Computed values

Within an independent-particle absorption spectrum (r2SCAN+rVV10, shifted to HSE06's gap), Rb2ZnO2 (I4/mmm) is found to have a refractive-index anisotropy at 589 nm of 0.204, an index of refraction at 589 nm of 1.74 and a calculated absorption onset offset E_onset − Eg of 0.92 eV.
Within an independent-particle absorption spectrum (r2SCAN+rVV10, shifted to HSE06's gap), Sr2Sb2O2Se3 (C2/c) is found to have a refractive-index anisotropy at 589 nm of 2.227, an index of refraction at 589 nm of 3.88 and a calculated absorption onset offset E_onset − Eg of 0.09 eV.
Within an independent-particle absorption spectrum (r2SCAN+rVV10, shifted to HSE06's gap), Na4TiS4 (Pnma, no. 62) is found to have a refractive-index anisotropy at 589 nm of 0.048, an index of refraction at 589 nm of 2.17 and a calculated absorption onset offset E_onset − Eg of 0.06 eV.
Cs2PtS2 (Immm) was studied in an independent-particle absorption spectrum (r2SCAN+rVV10, shifted to HSE06's gap), where its refractive-index anisotropy at 589 nm equals 0.667, its index of refraction at 589 nm equals 2.47 and its calculated absorption onset offset E_onset − Eg equals 0.40 eV.
Within an independent-particle absorption spectrum (r2SCAN+rVV10, shifted to HSE06's gap), K2S (Pnma, no. 62) is found to have a refractive-index anisotropy at 589 nm of 0.020, an index of refraction at 589 nm of 1.90 and a calculated absorption onset offset E_onset − Eg of 0.10 eV.